DFT results

orthorhombic Hf3Co2Ir (Cmmm) was studied in r²SCAN, where its volume magnetization μ0M equals 0.32 T and its spin polarization ratio at the Fermi level equals 53 %.
Within r²SCAN, TiRh2P12 (C2/c) is found to have a volume magnetization μ0M of 0.020 T and a spin polarization ratio at the Fermi level of -49 %.
monoclinic C10H13Cl3N4Ni (Cc) was studied in r²SCAN+rVV10, where its volume magnetization μ0M equals 0.069 T.
tetragonal Mn2FeRh3 (P4/mmm) was studied in r²SCAN, where its volume magnetization μ0M equals 1.87 T and its spin polarization ratio at the Fermi level equals 72 %.
Zn2NiMn3O8 (C2/m) was studied in r²SCAN+U, where its volume magnetization μ0M equals 0.72 T.
Cr5Te4Se4 (C2/m) was studied in r²SCAN, where its volume magnetization μ0M equals 0.55 T and its spin polarization ratio at the Fermi level equals 66 %.
Rb2UOCl5 (I4mm) was studied in r²SCAN+U, where its volume magnetization μ0M equals 0.043 T.
Within r²SCAN, rhombohedral BaRhF6 (R-3) is found to have a volume magnetization μ0M of 0.092 T.